Computed values

compound  space group  experiment  method  magnetic moment [μ_B/atom]
Pt3Fe  P4/mmm, tetragonal  Pt3Fe (disordered, Fm-3m): saturation moment per atom = 1 μB (disordered by plastic deformation, 24.9 at.% Fe)  HISS  0.05
HfSc2MnSe6  P31c, trigonal  -  r2SCAN+rVV10  0.00